Calculated properties

DFT-r2SCAN run on CsPb2F5 (I4/mmm) finished: direction-averaged hole mass mh (harmonic mean) = 0.884 m0
DFT-HSE06 run on BeCdSn₂As₄ (I-42m) finished: calculated electronic band gap = 0.7 eV
r²SCAN+rVV10 run on LaSn₂Sb (P4/mmm) (remark: metallic, and in good metals electrons carry most of the heat) finished: B/G = 2.65, vl = 3.49 km s⁻¹, transverse acoustic velocity = 1.75 km s⁻¹, average sound velocity = 1.96 km s⁻¹, θD = 194 K, minimum lattice thermal conductivity = 0.43 W/m·K
DFT-r2SCAN run on iron germanide (FeGe) (Pnma) finished: average Bader volume of Fe = 11.7 Å^3, average Bader volume of Ge = 15.9 Å^3